DFT results

Compound	Method	Remark	RPBE adsorption energy of O relative to that of CO [eV]
zeta-Zn13Co	RPBE	+1.17 eV and +1.49 eV on other faces	0.32